{"formula": "tetragonal Ga2ZnNi2", "sg": "P4/mbm", "xc": "r²SCAN", "E above hull [meV per atom]": 100, "cohesive energy (E_coh) [eV per atom]": 3.57, "total DOS at the Fermi energy [per eV per atom]": 0.21, "γ_band [mJ/(mol K²)]": 2.45, "density [g/cm³]": 8.29}
{"formula": "LaNiSi2", "sg": "Cmcm", "xc": "r²SCAN", "constant-volume heat capacity (Cv, 50 K) [J/(mol K)]": 19.2, "constant-volume heat capacity (Cv, 100 K) [J/(mol K)]": 51.6, "constant-volume heat capacity (Cv, 200 K) [J/(mol K)]": 81.6, "constant-volume heat capacity (Cv, 298 K) [J/(mol K)]": 90.8, "constant-volume heat capacity (Cv, 600 K) [J/(mol K)]": 97.2, "constant-volume heat capacity (Cv, 1000 K) [J/(mol K)]": 98.8}
{"formula": "γ-Mg2GeO4", "xc": "r2SCAN, quasi-harmonic to first order, at constant pressure, with the electrons' part, if any", "r2SCAN-calculated heat capacity Cp at 300 K [J/(mol K)]": 124.6}
{"formula": "tetragonal MnTiSb", "sg": "P4/nmm", "case": "+3.38% shear deformation between [001] and [100]", "xc": "PBEsol+DMFT", "Sommerfeld coefficient γ [mJ/(mol K²)]": 5.283}
{"formula": "amorphous Si71P15Zr14 oxide", "xc": "r2SCAN+rVV10", "remark": "a learned potential made the glass", "phonon entropy Sph (T = 300 K) [k_B per atom]": 1.80, "zero-point energy (ZPE) [meV per atom]": 100}
{"formula": "orthorhombic ZnNi5", "sg": "Cmmm", "xc": "r²SCAN", "E above hull [meV per atom]": 17, "cohesive energy (E_coh) [eV per atom]": 4.19, "total DOS at the Fermi energy [per eV per atom]": 0.96, "γ_band [mJ/(mol K²)]": 13.62, "density [g/cm³]": 9.16}
{"formula": "monoclinic Ga2MgSr8", "sg": "C2/m", "xc": "r²SCAN", "E above hull [meV per atom]": 56, "cohesive energy (E_coh) [eV per atom]": 2.12, "total DOS at the Fermi energy [per eV per atom]": 0.47, "γ_band [mJ/(mol K²)]": 12.1, "density [g/cm³]": 3.05}
{"formula": "hexagonal NbTe2", "sg": "P63/mmc", "xc": "PBEsol+DMFT", "Sommerfeld coefficient γ [mJ/(mol K²)]": 6.063, "experiment": "NbTe2 (C2/m): Sommerfeld coefficient 3 mJ/(mol K²)"}
{"formula": "hexagonal GaCuSr", "sg": "P-62m", "xc": "r²SCAN", "E above hull [meV per atom]": 147, "cohesive energy (E_coh) [eV per atom]": 3.05, "total DOS at the Fermi energy [per eV per atom]": 0.50, "γ_band [mJ/(mol K²)]": 3.54, "density [g/cm³]": 5.57}
{"formula": "tetragonal Sn2PdMgSr", "sg": "P4/nmm", "xc": "r²SCAN", "E above hull [meV per atom]": 8, "cohesive energy (E_coh) [eV per atom]": 3.48, "total DOS at the Fermi energy [per eV per atom]": 0.39, "γ_band [mJ/(mol K²)]": 4.65, "density [g/cm³]": 5.96, "energy of formation including the spin-orbit interaction [eV per atom]": -0.649}
{"formula": "Sc3Hf2ZrRu6", "sg": "Immm", "xc": "PBEsol+DMFT", "Sommerfeld coefficient γ [mJ/(mol K²)]": 12.54}
{"formula": "tetragonal In8Cu4Y", "sg": "I4/mmm", "xc": "r²SCAN", "E above hull [meV per atom]": 121, "cohesive energy (E_coh) [eV per atom]": 3.08, "total DOS at the Fermi energy [per eV per atom]": 0.33, "γ_band [mJ/(mol K²)]": 10.1, "density [g/cm³]": 8.12}
{"formula": "triclinic Al2Ga2Mg7", "sg": "P-1", "xc": "r²SCAN", "E above hull [meV per atom]": 84, "cohesive energy (E_coh) [eV per atom]": 2.27, "total DOS at the Fermi energy [per eV per atom]": 0.34, "γ_band [mJ/(mol K²)]": 8.8, "density [g/cm³]": 2.65}
{"formula": "rhombohedral GaRu3Y2", "sg": "R-3m", "xc": "r²SCAN", "E above hull [meV per atom]": 2, "cohesive energy (E_coh) [eV per atom]": 5.45, "total DOS at the Fermi energy [per eV per atom]": 0.60, "γ_band [mJ/(mol K²)]": 8.46, "density [g/cm³]": 8.51}
{"formula": "PdCuSn", "sg": "I4/mmm", "case": "(001) surface, 6.8 Å film", "xc": "PBEsol+DMFT", "Sommerfeld coefficient γ [mJ/(mol K²)]": 3.207}
{"formula": "orthorhombic Mo3Nb", "sg": "Immm", "xc": "PBEsol+DMFT", "Sommerfeld coefficient γ [mJ/(mol K²)]": 5.052}
{"formula": "YSc2Ga", "sg": "P4/mmm", "xc": "r²SCAN", "E above hull [meV per atom]": 137, "cohesive energy (E_coh) [eV per atom]": 4.05, "total DOS at the Fermi energy [per eV per atom]": 1.04, "γ_band [mJ/(mol K²)]": 9.76, "density [g/cm³]": 4.33}
{"formula": "CrB2", "sg": "R-3m", "case": "(11-20) surface, 5.8 Å film", "xc": "PBEsol+DMFT", "Sommerfeld coefficient γ [mJ/(mol K²)]": 9.543}
{"formula": "tetragonal InAgSiSe4", "sg": "I-4", "xc": "r2SCAN+rVV10", "vibrational entropy S_vib at T = 50 K [J/(mol K)]": 45.5, "vibrational entropy S_vib at T = 100 K [J/(mol K)]": 109.2, "vibrational entropy S_vib at T = 200 K [J/(mol K)]": 202.3, "vibrational entropy S_vib at T = 298 K [J/(mol K)]": 265.3, "vibrational entropy S_vib at T = 600 K [J/(mol K)]": 382.2, "vibrational entropy S_vib at T = 1000 K [J/(mol K)]": 470.4}
{"formula": "orthorhombic Cu2NiSc3", "sg": "Cmmm", "xc": "r²SCAN", "E above hull [meV per atom]": 1, "cohesive energy (E_coh) [eV per atom]": 4.42, "total DOS at the Fermi energy [per eV per atom]": 0.60, "γ_band [mJ/(mol K²)]": 8.52, "density [g/cm³]": 5.38}
{"formula": "NbMoSeTe3", "sg": "P3m1", "case": "-3% biaxial strain in the (0001) plane", "xc": "PBEsol+DMFT", "Sommerfeld coefficient γ [mJ/(mol K²)]": 12.162}
{"formula": "indium-germanium-silicon-selenium glass (12 at.% In, 31 at.% Ge, 13 at.% Si and 44 at.% Se)", "xc": "r2SCAN+rVV10", "remark": "a learned potential made the glass", "phonon entropy Sph (T = 300 K) [k_B per atom]": 4.62, "zero-point energy (ZPE) [meV per atom]": 30.3}
{"formula": "tetragonal NbTaTi2", "sg": "P4/mmm", "xc": "r²SCAN", "E above hull [meV per atom]": 98, "cohesive energy (E_coh) [eV per atom]": 5.84, "total DOS at the Fermi energy [per eV per atom]": 1.18, "γ_band [mJ/(mol K²)]": 11.16, "density [g/cm³]": 8.67, "energy of formation including the spin-orbit interaction [eV per atom]": 0.089}
{"formula": "orthorhombic Zn4Mg9Y11", "sg": "Cmmm", "xc": "r²SCAN", "E above hull [meV per atom]": 16, "cohesive energy (E_coh) [eV per atom]": 2.97, "total DOS at the Fermi energy [per eV per atom]": 0.82, "γ_band [mJ/(mol K²)]": 46.6, "density [g/cm³]": 3.89}
{"formula": "tetragonal Co3FeHf4", "sg": "I4/mmm", "xc": "r²SCAN", "E above hull [meV per atom]": 7, "cohesive energy (E_coh) [eV per atom]": 5.89, "total DOS at the Fermi energy [per eV per atom]": 0.42, "γ_band [mJ/(mol K²)]": 8.00, "density [g/cm³]": 12.43, "energy of formation including the spin-orbit interaction [eV per atom]": -0.362}
{"formula": "tetragonal CoPtNi2", "sg": "P4/mmm", "xc": "PBEsol+DMFT", "Sommerfeld coefficient γ [mJ/(mol K²)]": 71.88}
{"formula": "monoclinic Bi2Au4Ba3", "sg": "C2/m", "xc": "r2SCAN+rVV10", "E above hull [meV per atom]": 44, "cohesive energy (E_coh) [eV per atom]": 3.83, "total DOS at the Fermi energy [per eV per atom]": 0.33, "γ_band [mJ/(mol K²)]": 6.93, "density [g/cm³]": 9.69, "energy of formation including the spin-orbit interaction [eV per atom]": -0.810}
{"formula": "monoclinic MoWRuO8", "sg": "Cm", "case": "+0.75% isotropic strain within the (100) plane", "xc": "PBEsol+DMFT", "Sommerfeld coefficient γ [mJ/(mol K²)]": 8.98}
{"formula": "rhombohedral Pt2PdSc4", "sg": "R-3m", "xc": "r²SCAN", "E above hull [meV per atom]": 12, "cohesive energy (E_coh) [eV per atom]": 5.60, "total DOS at the Fermi energy [per eV per atom]": 0.51, "γ_band [mJ/(mol K²)]": 8.47, "density [g/cm³]": 8.21, "energy of formation including the spin-orbit interaction [eV per atom]": -1.082}
{"formula": "cubic Ag3Pd20P6", "sg": "Fm-3m", "xc": "r²SCAN", "E above hull [meV per atom]": 0.0, "cohesive energy (E_coh) [eV per atom]": 4.27, "total DOS at the Fermi energy [per eV per atom]": 0.39, "γ_band [mJ/(mol K²)]": 27.0, "density [g/cm³]": 10.05}
{"formula": "orthorhombic Sn3Ca7O2", "sg": "Cmmm", "xc": "r²SCAN", "E above hull [meV per atom]": 90, "cohesive energy (E_coh) [eV per atom]": 4.04, "total DOS at the Fermi energy [per eV per atom]": 0.34, "γ_band [mJ/(mol K²)]": 9.6, "density [g/cm³]": 3.94, "energy of formation including the spin-orbit interaction [eV per atom]": -1.542}
{"formula": "Co2Cu2Al", "sg": "I4/mmm", "case": "(101) surface, 8.2 Å film", "xc": "PBEsol+DMFT", "Sommerfeld coefficient γ [mJ/(mol K²)]": 52.95}